formula, symmetry, method, remark, total magnetic moment per formula unit [μB]
Ti₂MnNa₃Te₆, C2/m, r2SCAN+rVV10, -, 6.0
WMo2Co2, I4mm, hybrid DFT (HSE06), another spin order may be lower, 2.16
Co₃Mn, R-3m, optB86b-vdW, -, 6.61
NiNaBaF₆, C2, DFT (PBEsol), another spin order may be lower, 1.00
Lu8FeGe3O20, P1, HSEsol, -, 0.00
CrMn2Co, P4/mmm, optPBE-vdW, doubtful, 4.83
CoAg2Cu, R3m, DFT (LDA), another spin order may be lower, 1.52
ZrSb₃, P2₁/m, r2SCAN+D3, -, 0.00
Na₂YbMoO₈P, Ibca, DFT (r2SCAN), -, 1.00
IrCoHf₂Zr₂Si₄, C222, DFT (PBEsol), another spin order may be lower, 1.09
Mn3ZnGe2, P6/mmm, DFT (LDA), -, 0.00
GaCuO₂, P3m1, RPBE, -, 0.16
Mn₄Br₇Cl₃, Cm, r2SCAN+rVV10, -, 18.00
SnAgPtMn, F-43m, DFT (PBEsol), another spin order may be lower, 4.00
W₂MgCaN₄, P-3m1, r2SCAN+rVV10, -, 0.00
ThPbF₈, P2₁2₁2, r2SCAN+rVV10, -, 0.00
Bi₂RhCoTi₂, Pm, DFT (r2SCAN), -, 0.00
MnCaAsH, P4/nmm, hybrid DFT (HSE06), other calculations of this phase find no net moment, 2.71
NbTiCrN₃, P3m1, MS2, another spin order may be lower, 2.40
Ti₃AlN₄, Pm-3m, DFT (r2SCAN), -, 0.00
Sn₂Rb₂O₃, R-3m, hybrid DFT (HSE06), -, 0.00
Be₁₅Ni₈Ta₆, Fm-3m, DFT (r2SCAN), -, 0.00
CdPdSb, F-43m, DFT (r2SCAN), -, 0.00
MoVS₂Se₂, R3m, BEEF-vdW, another spin order may be lower, 0.84